Computed values

When CuRhF$_{6}$ (#148) is calculated with r²SCAN, the Pugh's ratio B/G is 1.44, the v$_{l}$ is 4.56 km/s, the v$_{t}$ is 2.74 km/s, the mean acoustic wave velocity is 3.03 km/s, the Debye temperature T$_{D}$ is 400 K and the minimum lattice contribution to the thermal conductivity is 1.1 W/m·K.

We ran r²SCAN on Ti$_{3}$RhN (#63) (remark: metallic, and in good metals electrons carry most of the heat) and found that its Pugh's ratio B/G is 2.09, its v$_{l}$ is 7.13 km/s, its v$_{t}$ is 3.85 km/s, its mean acoustic wave velocity is 4.30 km/s, its Debye temperature T$_{D}$ is 539 K and its minimum lattice contribution to the thermal conductivity is 1.5 W/m·K.